Simulation summary

We ran PBEsol on TlVTe$_{3}$ [No. 20] and found that its formation energy from the elements is -0.22 eV/atom.
When PtCuZn$_{2}$ [No. 225] is calculated with r2SCAN+rVV10, the formation energy from the elements is -0.38 eV/atom.
When Ti$_{3}$NbRh$_{2}$ [No. 123] is calculated with r2SCAN, the formation energy from the elements is -0.57 eV/atom.
When C$_{20}$H$_{8}$F$_{10}$O$_{4}$ [No. 2] is calculated with r2SCAN+rVV10, the formation energy from the elements is -0.61 eV/atom.
We ran r2SCAN on CrRh$_{5}$Al$_{4}$ [No. 123] and found that its formation energy from the elements is -0.96 eV/atom.
When BaCu$_{2}$O$_{2}$ [No. 141] is calculated with r2SCAN, the formation energy from the elements is -1.52 eV/atom.
When dimolybdenum trisulfide [No. 11] is calculated with vdW-DF3-opt2, the formation energy from the elements is -0.81 eV/atom. Experiment gives it a formation enthalpy of -0.885 eV/atom (298 K).
When AgAlSO$_{5}$ [No. 15] is calculated with r2SCAN, the formation energy from the elements is -1.72 eV/atom.
We ran r2SCAN on Ho2Fe2Si2C [C2/m] and found that its formation energy from the elements is -0.64 eV/atom.
When Sr$_{2}$Zn$_{5}$Ge [No. 63] is calculated with r2SCAN, the formation energy from the elements is -0.33 eV/atom.
We ran r2SCAN on Sc$_{2}$Pt$_{4}$AlSn [No. 38] and found that its formation energy from the elements is -1.08 eV/atom.
When Sr$_{2}$CuInO$_{3}$S [No. 129] is calculated with HSE06, the formation energy from the elements is -1.93 eV/atom.